DFT results

With DFT (r2SCAN), we obtain for Cm₃SiS₆Cl (space group #4) a net moment of 0.00 μB per formula unit.
With DFT (r2SCAN), we obtain for CsCmMo₂O₈ (space group #49) a net moment of 0.00 μB per formula unit.
Calculations on Cm(BF₄)₃ (space group #176) with DFT (r2SCAN) yield a net moment of 7 μB per formula unit and a magnetisation of 0.40 T.
With r2SCAN+rVV10, we obtain for Cm₂Br₃ (space group #12) a net moment of 0.00 μB per formula unit.